Calculated properties

| crystal | space group | theory | result |
|---|---|---|---|
| SrO | P63/mmc | MACE-MPA-0 (machine-learned potential) | volume of the unit cell 69.98 Å³; number of formula units Z 2 |
| Sc2Ir5P2 | No. 123 | r²SCAN | volume of the unit cell 135.3 Å³; number of formula units Z 1 |
| cementite (iron carbide) | No. 62 | r²SCAN+rVV10 | volume of the unit cell (16 atoms) 152.3 Å³ |
| ZrSiC2 | No. 160 | CHGNet 0.3.0 (machine-learned potential) | volume of the unit cell (hexagonal axes, 24 atoms) 316.6 Å³ |